At the r²SCAN level, Cu$_2$HfSc [P4/mmm] shows an energy above hull of 44 meV/atom, a cohesive energy of 4.72 eV/atom, a states at Fermi level of 0.71 per eV per atom, an unenhanced Sommerfeld coefficient of 6.72 mJ/(mol K²), a density of 8.60 g/cm³ and a formation energy with spin-orbit coupling of -0.182 eV/atom.
According to r²SCAN, AgInYZn [F$\bar{4}$3m] has an energy above hull of 61 meV/atom, a cohesive energy of 3.10 eV/atom, a states at Fermi level of 0.28 per eV per atom, an unenhanced Sommerfeld coefficient of 2.60 mJ/(mol K²) and a density of 7.69 g/cm³.
According to r²SCAN, Nb$_3$Se$_5$ [P1] has an energy above hull of 20 meV/atom, a cohesive energy of 5.01 eV/atom, a states at Fermi level of 0.07 per eV per atom, an unenhanced Sommerfeld coefficient of 1.28 mJ/(mol K²) and a density of 6.67 g/cm³.
At the r²SCAN level, Ga$_2$HfNi$_4$Zr [P$\bar{6}$m2] shows an energy above hull of 0.0 meV/atom, a cohesive energy of 5.15 eV/atom, a states at Fermi level of 0.60 per eV per atom, an unenhanced Sommerfeld coefficient of 11.20 mJ/(mol K²), a density of 9.38 g/cm³ and a formation energy with spin-orbit coupling of -0.610 eV/atom.